DFT results

Calculations on monoclinic SrSbO2F in P2_1/m, no. 11 with r2SCAN yield a vib. entropy (50 K) of 15.5 J/(mol K), a vib. entropy (100 K) of 44.0 J/(mol K), a vib. entropy (200 K) of 96.0 J/(mol K), a vib. entropy (298 K) of 135.5 J/(mol K), a vib. entropy (600 K) of 214.5 J/(mol K) and a vib. entropy (1000 K) of 276.5 J/(mol K). Calculations on monoclinic hydrogen hexatitanate (Ti6O11(OH)2) in C2/m, no. 12 with r2SCAN yield a vib. entropy (100 K) of 65 J/(mol K), a vib. entropy (200 K) of 202 J/(mol K), a vib. entropy (298 K) of 330 J/(mol K), a vib. entropy (600 K) of 624 J/(mol K) and a vib. entropy (1000 K) of 867 J/(mol K). With r2SCAN, we obtain for monoclinic MgZn3S4 in Pm, no. 6 a vib. entropy (50 K) of 21.6 J/(mol K), a vib. entropy (100 K) of 69.6 J/(mol K), a vib. entropy (200 K) of 160.0 J/(mol K), a vib. entropy (298 K) of 227.2 J/(mol K), a vib. entropy (600 K) of 358.4 J/(mol K) and a vib. entropy (1000 K) of 458.4 J/(mol K). With r2SCAN, we obtain for monoclinic La2ZnPdO6 in P2_1/c, no. 14 a vib. entropy (50 K) of 16 J/(mol K), a vib. entropy (100 K) of 60 J/(mol K), a vib. entropy (200 K) of 151 J/(mol K), a vib. entropy (298 K) of 226 J/(mol K), a vib. entropy (600 K) of 382 J/(mol K) and a vib. entropy (1000 K) of 505 J/(mol K).